TlPrIn2I6 [R3] was studied in r²SCAN+rVV10, where its unit cell volume (hexagonal axes, 30 atoms) equals 1370 Å³.